DFT results

At the r2SCAN level, Y3Cu2Zn (P-3m1) shows a resistivity times mean free path along worst axis of 16.6 ×10⁻¹⁶ Ω m².
At the r²SCAN-L level, Ca2PtAs2 (C2/m) shows a density of states within about 0.2 eV of the Fermi level of 0.302 states/eV per atom.
At the DD-r²SCANH level, Rb3TaCO8 (Cm) shows a theoretical band gap of 8.39 eV.
According to r2SCAN, ScNb5 (Cmmm) has a reflectance (450 nm) of 52 %, a reflectance (550 nm) of 54 %, a reflectance (633 nm) of 61 % and a reflectance (650 nm) of 63 %.
According to r2SCAN, HfCuAuAl (F-43m) has a bulk modulus of 154 GPa.
At the r2SCAN level, Sr3CdIrO6 (R-3c) (at 300 K) shows a lattice thermal conductivity (a) of 3.5 W/(m K), a lattice thermal conductivity (b) of 3.5 W/(m K) and a lattice thermal conductivity (c) of 5.2 W/(m K).
According to r2SCAN, LaZnPO (P4/nmm) has a strongest infrared line of 307 cm-1, a strongest infrared line's intensity of 1235 km/mol, a total infrared intensity of 3607 km/mol and a highest polar longitudinal frequency of 547 cm-1.
At the G₀W₀@PBE level, Sr-åkermanite (Sr2MgSi2O7) (P-421m) (on the r2SCAN structure) shows a theoretical least direct gap of 7.74 eV.
According to r²SCAN+rVV10, Ba2GaSb2 (Ibam) has a permittivity at 633 nm (ε1) of 10 and a permittivity at 633 nm (ε2) of 8.7.
At the r2SCAN level, the (010) face of MnPd7 (Cmmm) (MnPd-terminated, with 2 Pd beneath) shows a work function of 4.29 eV.
At the r2SCAN level, TiW2MnFe5Al3 (I-4m2) shows a volume of 12.2 Å³/atom.
At the PBEsol+DMFT level, the (001) face of Co8Al (I4/mmm) (3.5 Å film) shows a theoretical band gap of 0.00 eV.
According to r²SCAN+rVV10 with HSE06 band edges, Cd-site Tb in Mg2CdTe3 (Cc) (in the growth that favours it most) has a formation energy with Fermi level in mid gap of 1.11 eV.
According to r²SCAN+rVV10, MnAu2 (Cmcm) has a density of 15.02 g/cm³, a cohesive energy of 3.96 eV/atom and a states at Fermi level of 0.297 per eV per atom. Experiment gives MnAu2 (body-centred tetragonal, I4/mmm) a density of 15.33 g/cm³ (powder, Debye-Scherrer X-ray diffraction).
At the r2SCAN level, ReRh5Ni2 (I4/mmm) shows a density of states within about 0.2 eV of the Fermi level of 1.027 states/eV per atom, a spin polarisation near the Fermi level of -21.49 % and a largest spin moment on one atom of 0.741 μB.
At the r2SCAN level, Ti11Rh9Pt4 (Cmmm) shows a net spin moment (with spin-orbit coupling) of 1.39 μB per formula unit.
According to r2SCAN, Sc6In2BO (Fm-3m) has a reflectance (450 nm) of 59 %, a reflectance (550 nm) of 57 %, a reflectance (633 nm) of 45 % and a reflectance (650 nm) of 45 %.
At the r²SCAN with HSE06 band edges level, a vacant Zr site in ZrO2 (Pca21) (remark: further charges may be stable) shows an emission width at 300 K (electron capture at charge -1) of 0.84 eV.
At the r2SCAN level, LaZn2P2 (I4/mmm) shows a formation energy of -0.76 eV/atom.
According to PBEsol, the H interstitial in Zr3Os3BP2 (P-62m) has a binding energy of one added H atom of -0.18 eV, a volume that one added H atom takes up of 3.0 Å³ and a change of the cell's net moment with one H atom added of 0.00 μB.
According to HSE06, Zn3HgS3Se (Pm) has a volume of 22.1 Å³/atom.
According to r2SCAN, EuGd4N5 (I4/mmm) has a magnetisation of 2.56 T and a spin polarisation at Fermi level of 100 %.
According to r²SCAN+U, a chemically disordered alloy of Cr1.5V0.5WO6 (P42/mnm) has a volume of 10.5 Å³/atom.
According to r2SCAN, BaAg4F12 (Im-3m) has an electrons per atom (filled shells, Ag 4d) of 9.1, a band centre from the Fermi level (filled shells, Ag 4d) of -3.23 eV, an electrons per atom (filled shells, Ba 5p) of 6.0, a band centre from the Fermi level (filled shells, Ba 5p) of -10.26 eV, an electrons per atom (filled shells, F 2p) of 5.6 and a band centre from the Fermi level (filled shells, F 2p) of -3.36 eV.
According to LDA, CaMnAgGe2 (F222) (remark: doubtful: it includes the strain energy of another functional's geometry) has an energy of mixing from CaAg2Ge2 and CaMn2Ge2 in the I4/mmm structure of -8.089 meV/atom.
According to r2SCAN, W2Pd3Pt4 (C2/m) has an elastic constant (C44) of 151 GPa, an elastic constant (C55) of 100 GPa, an elastic constant (C66) of 162 GPa, an elastic constant (C15) of 30.6 GPa, an elastic constant (C25) of -3.5 GPa and an elastic constant (C35) of -35.3 GPa.
At the r2SCAN level, Y3ZnSi3 (Imm2) shows a states at the Fermi level per eV per atom of its element (Y 4d) of 0.73, a states at the Fermi level per eV per atom of its element (Zn 3d) of 0.015 and a states at the Fermi level per eV per atom of its element (Si 3p) of 0.13.
At the HSE06 level, PbMg2F6 (P-31m) shows a theoretical least direct gap of 6.80 eV and a theoretical band gap with spin-orbit coupling of 6.13 eV.
At the SevenNet-l3i5 (machine-learned potential) level, CsKMoOF5 (Imm2) (+2% biaxial strain in the (010) plane) shows an energy relative to the unstrained cell of 0.478 meV/atom and a mean in-plane stress, positive in tension of 0.173 GPa.
According to PBEsol+SOC, Eu4Sb2O (I4/mmm) has a magnetic moment of 3.97 μB/atom.
According to r²SCAN+rVV10, rhombohedral GeTe (11-20) deposited on cubic HfO2 (110) has a work of separation of 0.89 J/m², a shortest distance across of 1.85 Å and an interface dipole of 2.56 eV.
At the r2SCAN level, the (01-12) face of La2Ni3Ru (R-3m) (terminated by a half-occupied layer of La, with 2 Ni beneath) shows a work function of 3.00 eV.